Calculated properties

crystal & symmetry & theory & result \\
\hline
Al4PAsSb2 & Amm2 & r2SCAN & conventional cell volume 405.6 Å³; number of atoms in the cell 16 \\
A15 GeV3 & Pm-3n & AM05 & unit cell volume 103.8 Å³; number of atoms in the cell 8 \\